Calculated properties

cubic Al1 Pd7 (#225) was studied in GGA-PBEsol, where its cell volume (Z = 4) equals 460.9 Å³ and its volume per atom equals 14.40 Å³.